First-principles data

At the DFT (r2SCAN) level, GaCu3 (I4/mmm) shows a shear modulus G of 41.3 GPa, a Young's modulus (Y) of 113 GPa, a Poisson ratio of 0.37, a mass density of 8.91 g/cm³, a bulk modulus (K) of 149 GPa and a universal anisotropy index A^U of 4.6.

According to DFT (r2SCAN), Y2Sc2Sn2C (I4/mmm) has a shear modulus G of 56.1 GPa, a Young's modulus (Y) of 137 GPa, a Poisson ratio of 0.22, a mass density of 5.32 g/cm³, a bulk modulus (K) of 80.2 GPa and a universal anisotropy index A^U of 0.54.

According to DFT (r2SCAN), ordered Ba1.5Sr0.5Ge (Pmc21) has a shear modulus G of 14 GPa and a Young's modulus (Y) of 36 GPa.

According to r²SCAN+U, SnRhMnO6 (P42nm) has a shear modulus G of 97.4 GPa, a Young's modulus (Y) of 256 GPa, a Poisson ratio of 0.31, a mass density of 6.47 g/cm³, a bulk modulus (K) of 228 GPa and a universal anisotropy index A^U of 2.1.

According to DFT (r2SCAN), Rh6WMg5 (Immm) has a shear modulus G of 77.0 GPa, a Young's modulus (Y) of 196 GPa, a Poisson ratio of 0.27, a mass density of 8.65 g/cm³, a bulk modulus (K) of 145 GPa and a universal anisotropy index A^U of 0.12.

According to DFT (r2SCAN), PtNiMo (Imm2) has a shear modulus G of 119 GPa, a Young's modulus (Y) of 312 GPa, a Poisson ratio of 0.31, a mass density of 14.2 g/cm³, a bulk modulus (K) of 277 GPa and a universal anisotropy index A^U of 0.86.

At the DFT (r2SCAN) level, IrRu (P-6m2) shows a shear modulus G of 176.1 GPa and a Young's modulus (Y) of 455 GPa.

At the DFT (r2SCAN) level, OsMgF6 (R-3) shows a shear modulus G of 25 GPa and a Young's modulus (Y) of 57 GPa.

According to DFT (r2SCAN), CdK2P2O7 (C2/c) has a shear modulus G of 28.8 GPa, a Young's modulus (Y) of 74.4 GPa, a Poisson ratio of 0.29, a mass density of 3.64 g/cm³, a bulk modulus (K) of 59.3 GPa and a universal anisotropy index A^U of 0.25.

At the DFT (PBEsol) level, full-Heusler InTiNi2 shows a shear modulus G of 51 GPa and a Young's modulus (Y) of 138 GPa.

At the DFT (r2SCAN) level, GeSi2As4 (I-42m) shows a shear modulus G of 39.1 GPa, a Young's modulus (Y) of 95.8 GPa, a Poisson ratio of 0.22, a mass density of 4.55 g/cm³, a bulk modulus (K) of 57.8 GPa and a universal anisotropy index A^U of 0.41.

At the DFT (r2SCAN) level, CoNi2Ga6 (P-3m1) shows a shear modulus G of 42.6 GPa, a Young's modulus (Y) of 114 GPa, a Poisson ratio of 0.34, a mass density of 7.42 g/cm³, a bulk modulus (K) of 122 GPa and a universal anisotropy index A^U of 0.09.